DFT results

| compound | symmetry | functional | result |
|---|---|---|---|
| BaLaPt₈B₂ | P6/mmm, #191 | DFT-r2SCAN | unit cell volume (12 atoms) 204.7 Å³ |
| Mg₇Ni₄V₄O₁₇ | P-1, #2 | DFT-HSE06 | unit cell volume 310.1 Å³; number of formula units Z 1 |
| Cd2SSe | Cm | DFT-r2SCAN | unit cell volume 651.7 Å³; number of formula units Z 6; volume per atom 27.15 Å³ |
| LiAl₂ | Fm-3m, #225 | DFT-r2SCAN | unit cell volume 210.7 Å³; number of atoms in the cell 12; volume per atom 17.55 Å³ |
| K₂HgGeSe₄ | I-42m, #121 | TPSS | unit cell volume 451.8 Å³; number of atoms in the cell 16 |
| rock-salt YN | - | DFT-r2SCAN | unit cell volume 117.4 Å³; number of formula units Z 4; volume per atom 14.67 Å³ |
| Pt₆Si₅ | P2₁/m, #11 | DFT-r2SCAN | unit cell volume (22 atoms) 336.6 Å³ |
| L21-TiNi₂Al | - | SevenNet-l3i5 (machine-learned potential) | unit cell volume 204.0 Å³; number of atoms in the cell 16 |